Simulation summary

At the DFT-r2SCAN level, NbIrCuPt (space group Pmmm) shows a cell volume V of 58.65 Å³ and a number of formula units Z of 1.
According to DFT-r2SCAN, Ca3WO6 (space group R3) has a cell volume V (hexagonal axes) of 399.6 Å³ and a number of formula units Z of 3.